## surface with H<sub>3</sub>CO–Si(O)(O)–Si–Br dimers under −1% strain
DFT (PBE) results
strain and crowding energy: 0.74 eV per dimer
ionisation energy: 4.44 eV